Simulation summary

ZrNbTc₂ in Fm3̄m, #225; r2SCAN; ρ_calc 9.43 g/cm³; energy above the lowest-energy combination of other phases 9 meV per atom; cohesive energy (E_coh) 6.57 eV atom⁻¹; total density of states (TDOS) at EF 0.77 per eV per atom
NiPtSe2 in P42/m; r2SCAN; ρ_calc 9.27 g/cm³; energy above the lowest-energy combination of other phases 60 meV per atom; cohesive energy (E_coh) 4.16 eV atom⁻¹; total density of states (TDOS) at EF 0.03 per eV per atom
Co₃O₄ in C2/m, #12; r2SCAN+U+rVV10; ρ_calc 5.54 g/cm³; energy above the lowest-energy combination of other phases 237 meV per atom; total density of states (TDOS) at EF 0.23 per eV per atom [expt.: Co3O4 (cubic, Fd-3m): density 6.07 g/cm³ (298 K)]
TlZn₂₆S₂₆F in P1, #1; r2SCAN; ρ_calc 4.31 g/cm³; cohesive energy (E_coh) 3.17 eV atom⁻¹
CrBO₃ in R3̄c, #167; r2SCAN+U; ρ_calc 4.24 g/cm³; energy above the lowest-energy combination of other phases -46 meV per atom
KNi₂Te₂ in I4/mmm, #139; r2SCAN+rVV10; ρ_calc 5.83 g/cm³; energy above the lowest-energy combination of other phases 35 meV per atom; cohesive energy (E_coh) 3.61 eV atom⁻¹; total density of states (TDOS) at EF 0.33 per eV per atom
LiFe(O₂)₂ in P4₂/n, #86; r2SCAN+U; ρ_calc 2.60 g/cm³; energy above the lowest-energy combination of other phases 427 meV per atom
Th₂(CN₂)N₂ in P3̄m1, #164; r2SCAN; ρ_calc 7.70 g/cm³; energy above the lowest-energy combination of other phases -240 meV per atom; cohesive energy (E_coh) 6.98 eV atom⁻¹
chalcopyrite AgAlS₂; r2SCAN; ρ_calc 3.89 g/cm³; cohesive energy (E_coh) 4.01 eV atom⁻¹ [expt.: density 3.94 g/cm³ (chalcopyrite)]
BiMnVO₅ in P1̄, #2; r2SCAN+U+rVV10; ρ_calc 5.96 g/cm³; energy above the lowest-energy combination of other phases -20 meV per atom
TlPO4 in Cmcm; PBE; ρ_calc 6.00 g/cm³; energy above the lowest-energy combination of other phases -44 meV per atom; cohesive energy (E_coh) 4.56 eV atom⁻¹
B2 MgAg in Pm3̄m, #221; r2SCAN; ρ_calc 6.09 g/cm³; cohesive energy (E_coh) 2.50 eV atom⁻¹; total density of states (TDOS) at EF 0.27 per eV per atom [expt.: density 6.05 g/cm³ (beta', single crystal, 250 K)]
sulvanite Cu₃NbS₄ in P4̄3m, #215; r2SCAN; ρ_calc 4.14 g/cm³; energy above the lowest-energy combination of other phases -60 meV per atom; cohesive energy (E_coh) 4.46 eV atom⁻¹
CaZnSn2O6 in R3; r2SCAN; ρ_calc 5.90 g/cm³; energy above the lowest-energy combination of other phases 44 meV per atom; cohesive energy (E_coh) 4.77 eV atom⁻¹
ZnVO₃ in Cmcm, #63; r2SCAN+U; ρ_calc 3.92 g/cm³
Sr₃Al₂P₄ in C2/c, #15; r2SCAN; ρ_calc 3.26 g/cm³; energy above the lowest-energy combination of other phases -48 meV per atom; cohesive energy (E_coh) 4.09 eV atom⁻¹
Bi₂Ge₇Te₁₀ in R3m, #160; r2SCAN+rVV10; ρ_calc 6.75 g/cm³; energy above the lowest-energy combination of other phases 48 meV per atom; cohesive energy (E_coh) 3.16 eV atom⁻¹
Na₃In₃Te₂Se₄ in R3m, #160; r2SCAN; ρ_calc 5.20 g/cm³; energy above the lowest-energy combination of other phases 44 meV per atom; cohesive energy (E_coh) 2.97 eV atom⁻¹
Bi₄CdSe₇ in P3̄m1, #164; optB86b-vdW; ρ_calc 7.45 g/cm³; energy above the lowest-energy combination of other phases 4 meV per atom
PdPo₂ in P3̄m1, #164; PBE; ρ_calc 10.32 g/cm³; cohesive energy (E_coh) 3.08 eV atom⁻¹; total density of states (TDOS) at EF 0.53 per eV per atom
ordered W₀.₅Mo₀.₅Br₃ in P6̄2m, #189; r2SCAN+U+rVV10; ρ_calc 5.30 g/cm³; energy above the lowest-energy combination of other phases 15 meV per atom
NaNi₂BeAs in P4/nmm, #129; r2SCAN+rVV10; ρ_calc 5.49 g/cm³; energy above the lowest-energy combination of other phases 49 meV per atom; cohesive energy (E_coh) 3.97 eV atom⁻¹; total density of states (TDOS) at EF 0.43 per eV per atom
Na₂WTcO₆ in P2₁/c, #14; r2SCAN; ρ_calc 6.28 g/cm³; energy above the lowest-energy combination of other phases 16 meV per atom; cohesive energy (E_coh) 5.46 eV atom⁻¹
CsAgCl3 in I4/mmm; vdW-DF3-opt2; ρ_calc 4.27 g/cm³; energy above the lowest-energy combination of other phases -36 meV per atom; total density of states (TDOS) at EF 0.19 per eV per atom